DFT results

copper gallium sulfide (P4/mmm, tetragonal) | PBEsol | lowest optical phonon at the zone centre (negative if imaginary) 66.70 cm⁻¹
Ti2NbAu (P42/mmc, tetragonal) | r²SCAN+rVV10 | lowest plasma frequency of any direction 2.67 eV | highest plasma frequency of any direction 3.31 eV | root-mean-square Fermi velocity 3.13 10⁵ m/s | resistivity times mean free path 17.3 10⁻¹⁶ Ω m² | resistivity times mean free path, along the best axis 15.5 10⁻¹⁶ Ω m² | resistivity times mean free path, along the worst axis 22.3 10⁻¹⁶ Ω m²
U5CN3 (R3m, rhombohedral) | r²SCAN | density 14.71 g/cm³ | cohesive energy 6.44 eV/atom | states at Fermi level 1.08 per eV per atom
LaYIr2P2 (Imm2, orthorhombic) | r²SCAN | magnetic moment 0.0 μB per atom